Computed values

Crystal, Symmetry, Case, Theory, Remark, Result
MoFe5Pt6, Immm, -, r2SCAN + SOC, -, magnetic hardness parameter √(K/(μ₀M_s²)) 0.97; BH_max limit 236 kJ/m³; spin magnetization μ₀M 1.09 T
K2AgCl2F2, Cmce, -, HSE06, -, maximum absolute local magnetic moment on Ag (atomic-sphere integration) 0.52 Bohr magnetons; maximum absolute local magnetic moment on F (atomic-sphere integration) 0.11 Bohr magnetons; maximum absolute local magnetic moment on Cl (atomic-sphere integration) 0.10 Bohr magnetons
MgZn2Al3, Immm, -, r2SCAN, -, volume per atom 17 Å³/atom
Mg3Au, P63cm, -, r2SCAN, -, colour parameter L* 88; color coordinate a* -2; color parameter b* -1; colour coordinate C* (CIELAB) 2
CeMgRuRh, Pmmm, -, r2SCAN, -, mean Ce Bader volume 17.8 Å³; mean Mg Bader volume 5.7 Å³; mean Ru Bader volume 22.7 Å³; mean Rh Bader volume 23.4 Å³
monoclinic TaSe3 (10-1)/trigonal CaZn2As2 (0001), -, -, r2SCAN+rVV10, this method failed a lab check: work of separation, work of separation W_sep 0.421 J m⁻²
HgC2NH2I2, P-1, -, r2SCAN+rVV10, -, band gap pressure coefficient -264 meV/GPa; calculated derivative of the band gap with respect to ln V 2.70 eV; calculated dE_g^dir/d ln V 1.82 eV; bulk modulus 10.2 GPa
CuSnAsS4, Imma, -, HSE06 + SOC, -, undoped electrical conductivity over relaxation time at 600 K 0.013 ×10¹⁸ per Ω m s; undoped electrical conductivity over relaxation time at 900 K 0.21 ×10¹⁸ per Ω m s
monoclinic HfO2, P21/c, complex formed by an Y substitutional on Hf and a Zr substitutional on Hf, HSE06, -, (+/0) level relative to the valence band maximum 0.22 eV; (+/0) level's depth below the conduction band minimum 5.46 eV; (0/-) level relative to the valence band maximum 0.46 eV; (0/-) level's depth below the conduction band minimum 5.23 eV
SrNi(SeO4)2, R-3, -, r2SCAN+U, -, valence band edge splitting ΔEv between spin channels 0.21 eV; spin splitting between the conduction band edges 0.07 eV
KNaTiF6, P21/c, -, r2SCAN, -, formation energy -3.5 eV per atom
RbLaIn2Br6, R3, -, r2SCAN+rVV10, -, volume per atom 38 Å³/atom
CuAu7Al2, I4/mmm, -, r2SCAN, -, number of 3d electrons per copper atom in filled states 9.8; barycentre of the filled part of the Cu 3d band referenced to the Fermi energy -2.17 eV; number of 5d electrons per gold atom in filled states 9.7; barycentre of the filled part of the Au 5d band referenced to the Fermi energy -4.88 eV; number of 3p electrons per aluminum atom in filled states 2.5; barycentre of the filled part of the Al 3p band referenced to the Fermi energy -4.24 eV
HfZr3N4, R-3m, "(0001) surface, ending in half a plane of Hf over N", r2SCAN, -, surface energy 3.0 J m⁻²
In2Te2Se, Cc, -, HSE06, -, electronic dielectric constant 7.70; index of refraction 2.77; refractive index anisotropy (Δn) 0.081; sub-bandgap reflectance 0.221; optical polarizability 28.0 Å³ per formula unit
Ca3Te2Se, Immm, -, r2SCAN+rVV10 shifted to the HSE06 gap, -, calculated onset–gap separation (E_onset − E_gap) 0.94 eV; threshold energy for direct absorption of 10 per micrometer 3.59 eV; coefficient of direct absorption for 589 nm light 0.00 per μm; photovoltaic efficiency limit of a 0.5 μm film from direct optical transitions 1.8 %
Cu2CoAl4, P4/mmm, -, r2SCAN, -, bulk modulus 134 GPa
ZrNi5Sb, P4/mmm, -, r2SCAN, -, imaginary part of the interband dielectric function at 0.5 eV 37; imaginary part of the interband dielectric function at 0.75 eV 65; imaginary part of the interband dielectric function at 1 eV 41; imaginary part of the interband dielectric function at 1.25 eV 35; imaginary part of the interband dielectric function at 1.5 eV 43; imaginary part of the interband dielectric function at 2 eV 38
Cs2InCrI6(110) surface, Fm-3m, 16.6 Å thick layer, PBEsol, not the ground state, largest on-site spin moment 3.107 Bohr magnetons
TaMo2, I4/mmm, -, optB86b-vdW, -, volume per atom 16 Å³/atom
NiCuBi2, P-3m1, -, r2SCAN, -, volume per atom 20 Å³/atom
K5HBr4, I4/mmm, -, r2SCAN+rVV10, -, number of 3p electrons per potassium atom in filled states 6.0; barycentre of the filled part of the K 3p band referenced to the valence band edge Ev -13.01 eV; number of 1s electrons per hydrogen atom in filled states 1.6; barycentre of the filled part of the H 1s band referenced to the valence band edge Ev -0.14 eV; number of 4p electrons per bromine atom in filled states 5.8; barycentre of the filled part of the Br 4p band referenced to the valence band edge Ev -2.12 eV
CaC2, R-3m, -, r2SCAN, -, splitting of the top two valence bands 1.32 eV
SbSiTe3, R-3, -, r2SCAN+D4, -, volume per atom 33 Å³/atom